First-principles data

We ran r²SCAN+D3(BJ)-ATM on Ba4S2SeTe (Pmmm, no. 47) and found that its unit-cell volume is 291.2 Å³ and its number of formula units Z is 1.